DFT results

At the r2SCAN level, AuScO3 [Cmmm] shows a slope of E_g versus pressure of -2.7 meV/GPa, a calculated ∂E_g/∂(ln V) of 0.41 eV, a calculated V(∂E_g^dir/∂V) of 0.18 eV and a modulus of hydrostatic compression of 154 GPa.
According to r2SCAN+rVV10, ordered BaTe0.75S0.25 [Pmmm, #47] has a S a-axis RMS displacement at 298 K of 0.115 Å, an rms vibrational amplitude of S in the b direction at 298 K of 0.147 Å and a 298 K rms displacement ⟨u_c²⟩^(1/2) of sulfur atoms of 0.118 Å.
According to r2SCAN+rVV10, rhombohedral PdCoO2(01-15) on top of orthorhombic LaRh(010) has a work of separation (WoS) of 2.91 J m⁻², a shortest distance across the interface of 1.96 Å and a ΔΦ (PdCoO2 relative to LaRh) of 1.50 eV.
According to r2SCAN, W2B [I4/mcm] (+3.6% shear strain between [001] and [100]) has a calculated E_g of 0.00 eV. Measurements on unstrained W2B (I4/mcm) find a band gap of 0 eV (a metal, no gap).
According to r2SCAN + SOC, IO4Tl [I4_1/a, #88] has a r2SCAN band gap with spin-orbit coupling of 2.32 eV.
According to r2SCAN, BBi3O9Te [P6_3, #173] has a highest phonon frequency ω_max of 1315 1/cm, a maximum ω_LO(Γ) of 1315 1/cm, an average phonon frequency ⟨ω⟩ of 379 1/cm, a Θ_D from the first moment of the phonon DOS of 727 K, a maximum phonon gap of 313 1/cm and a vibrational zero-point energy of 70.5 meV atom⁻¹.
According to r2SCAN+rVV10, Ag4Ba3Bi4 [Immm, #71] has a formation energy of -0.64 eV/atom.
According to PET-OMat-S (machine-learned potential), anatase-type O2Zr (biaxial ε_∥ = +2.4%, (110) plane) has a strain-induced change in total energy of 8.821 meV atom⁻¹ and an avg. in-plane stress (+ = tension) of 4.014 GPa.
At the r2SCAN level, AuBa2Si3 [Fmmm, #69] shows a ratio of absorption cross-section to particle volume for a small sphere suspended in water at wavelengths of 400 to 700 nm of 12 μm²/μm³ and a ratio of absorption cross-section to particle volume for a small sphere suspended in water at wavelengths of 700 to 1350 nm of 5.6 μm²/μm³.
According to r2SCAN+rVV10, HNaSb2Sr3 [Immm, #71] has a V_zz at the Na nucleus of -0.27 ×10²¹ V/m², an electric field gradient asymmetry η at the sodium nucleus of 0.66, a magnitude of e²qQ/h at the Na site of 0.689 MHz, a highest ν_NQR(Na) of 0.368 MHz, a V_zz at the Sb nucleus of 4.97 ×10²¹ V/m² and an electric field gradient asymmetry η at the antimony nucleus of 0.56.
According to HSE06, CsYMgSe3 [Cmcm] has a calculated E_g of 3.31 eV.
At the r2SCAN level, Ir2NiSc3 [Cmmm, #65] shows a ρ × λ (worst axis) of 23.5 ×10⁻¹⁶ Ω m².
According to r2SCAN, AlIO6Ra [P312, #149] has a wavenumber of the lowest-lying optical phonon at the Brillouin zone centre (negative if imaginary) of 79.71 1/cm, an orientationally averaged electronic relative permittivity ε_r,∞ of 3.111, a n_∞ (orientational average) of 1.764 and an optical birefringence (extraordinary minus ordinary) of -0.048.
According to r2SCAN + SOC, negative charge carriers (e⁻) in C5H8LiNO4 [P1, #1] (remark: The electrons are so heavy that they may hop rather than move in bands, which the calculation assumes) has a Seebeck coefficient α for a doping density of 1e+18/cm³ at 600 K of -755 μV/K, a Seebeck coefficient α for a doping density of 1e+19/cm³ at 600 K of -556 μV/K, a Seebeck coefficient α for a doping density of 1e+20/cm³ at 600 K of -358 μV/K and a Seebeck coefficient α for a doping density of 1e+21/cm³ at 600 K of -160 μV/K.
At the r2SCAN+rVV10 with HSE06 band edges level, a Cd monovacancy (VCd) in CdCs2Se8Sn3 [P2_12_12_1, #19] (remark: further charges may be stable) shows an emission FWHM at 300 K for hole capture in charge state -2 of 0.38 eV.
At the r2SCAN with HSE06 band edges level, H in an interstitial position (H(i)) in wolframite-type MgMoO4 [P2/c, #13] (growth conditions most conducive to defect formation) (remark: further charges may be stable) shows an energy of formation for net charge +1 with the electron chemical potential at the VBM of -2.65 eV and an energy of formation for net charge 0 with the electron chemical potential at the VBM of 0.41 eV.
According to r2SCAN, ordered inverse spinel Mg2O4Ti has an electron DOS mass m_de of 6.1 m_0, an electron effective density of states (Nc) at 300 K of 3.8e+20 per cm³, a gap to the next-higher conduction band of 0.02 eV, a m_h* of 4.8 m_0, a hole density-of-states effective mass of 11 m_0 and a 300 K effective density of valence-band states N_V of 8.9e+20 per cm³.
According to r2SCAN, a (100) slab of InMnNi2 [Fm-3m, #225] (half a layer of Ni termination above MnIn) has an E_surf of 1.91 J m⁻².
At the r2SCAN level, ordered Hf0.8Ti0.2C [I4/m, #87] shows a highest phonon frequency ω_max of 723 1/cm, an average phonon frequency ⟨ω⟩ of 373 1/cm, a Θ_D from the first moment of the phonon DOS of 716 K, a maximum phonon gap of 70 1/cm, a vibrational zero-point energy of 69.4 meV atom⁻¹ and a specific isochoric heat capacity c_v at T = 298 K of 0.226 kJ/(kg K).
At the r2SCAN level, Hf6IrRh5 [Immm, #71] shows a real part of the relative permittivity at 633 nm of -5.5 and an absorptive part ε_2 of the complex permittivity for 633 nm light of 7.5.
According to r2SCAN, Hf2N [I4_1/amd, #141] has an energy width ΔE of the hyperbolic window of 0.00 eV and an absorptive part ε_2 of the interband dielectric function averaged from 800 to 2500 nm of 27.
At the r2SCAN level, PtCuAu6 [P4/mmm] shows a ρ × λ (worst axis) of 12.5 ×10⁻¹⁶ Ω m².
According to r2SCAN, CsO6Te2 [Fd-3m, #227] has a reflectivity for light of wavelength 450 nm of 4 %, a reflectivity for light of wavelength 550 nm of 1 %, a reflectivity for light of wavelength 633 nm of 31 % and a reflectivity for light of wavelength 650 nm of 37 %.
At the HSE06 level, CsErI6Sn [P312, #149] (remark: 4f levels left out) shows a calculated direct gap E_g^dir of 3.51 eV, a calculated E_g (with SOC) of 3.24 eV and a calculated minimum direct band gap with spin-orbit coupling of 3.24 eV.